First-principles data

Within PBE+U, GdIr4Ge2 [P42/mnm] is found to have a unit-cell volume of 236.6 Å³, a number of atoms in the cell of 14 and a volume per atom of 16.90 Å³. Within r²SCAN, NaBPO4F [P21] is found to have a cell volume of 215.4 Å³ and a number of atoms in the cell of 16. InCuSi [I4mm] was studied in LDA, where its volume of the conventional unit cell equals 98.01 Å³ and its number of formula units Z equals 2. CuAu-ordered GaP$_{0.5}$As$_{0.5}$ [P$\bar{4}$m2] was studied in SCAN, where its volume of the unit cell equals 85.86 Å³, its number of atoms in the cell equals 4 and its volume per atom equals 21.46 Å³. HfNi2Sb [Fm-3m] was studied in LDA, where its unit cell volume equals 233.0 Å³ and its number of formula units Z equals 4. Within HSE, FeSi$_{5}$ [I4/mcm] is found to have a unit cell volume of 306.5 Å³ and a number of atoms in the cell of 24. Within PET-MAD-S 1.6 (machine-learned potential), Mo$_{2}$W$_{3}$N$_{5}$ [P$\bar{6}$m2] is found to have a unit cell volume of 101.2 Å³, a number of formula units Z of 1 and a volume per atom of 10.12 Å³. Within SevenNet-0 (machine-learned potential), In3GaO6 [R3] is found to have a cell volume (hexagonal axes) of 372.4 Å³ and a number of formula units Z of 3.